First-principles data

Formula; Symmetry; Case; Theory; Result
neodymium palladium arsenide (NdPdAs); P6₃/mmc; mobile holes (h⁺); DFT-HSE06; "maximum S²σ/τ at 300 K 1.5 ×10¹⁰ W/(m K² s); maximum S²σ/τ at 600 K 4.5 ×10¹⁰ W/(m K² s); maximum S²σ/τ at 900 K 7.3 ×10¹⁰ W/(m K² s)"
BiAsSe₃; P2₁/m; mobile holes (h⁺); HSE06+SOC; maximum PF/τ at 300 K with a Seebeck coefficient of at least 100 μV/K in magnitude 4.9 ×10¹⁰ W/(m K² s)
LaCuMg2S4; Cmcm; holes; HSE06+SOC; "maximum S²σ/τ at 300 K 7.7 ×10¹⁰ W/(m K² s); maximum S²σ/τ at 600 K 18 ×10¹⁰ W/(m K² s); maximum S²σ/τ at 900 K 30 ×10¹⁰ W/(m K² s)"
BaH2; P63/mmc; holes; HSE06+SOC; "maximum S²σ/τ at 300 K 5.3 ×10¹⁰ W/(m K² s); maximum S²σ/τ at 600 K 13 ×10¹⁰ W/(m K² s); maximum S²σ/τ at 900 K 21 ×10¹⁰ W/(m K² s)"